Calculated properties

r2SCAN meta-GGA predicts that AgAsCuS₄ (space group No. 82) has an unscreened plasma frequency of 1.45 eV, a root-mean-square Fermi velocity of 1.75 ×10⁵ m/s, an electrical resistivity times electron MFP of 45.6 ×10⁻¹⁶ Ω m², a minimum plasma energy ħω_p of 1.23 eV, a largest intraband plasma frequency of 1.55 eV and a ρλ along the most favorable axis of 41.2 ×10⁻¹⁶ Ω m². r2SCAN meta-GGA gives Na2PtH4 (space group I4/mmm) an energy separation between the two highest valence bands of 0.42 eV.